## D03 Fe₃Ga
vdW-DF-cx results
Fe spin moment: 2.42 μ_B
experiment: ordered moment = 1.5 μB (for Fe, 298 K, site A)

## marcasite-type FeSe₂ (Pnnm)
OFR2 results
Fe spin moment: 0.00 μ_B